Calculated properties

Calculations on δ-gallium monoselenide in P63mc, No. 186 with r2SCAN+rVV10 (remark: no self-trapped carrier was found) yield a hole self-trapping energy of 0.00 eV.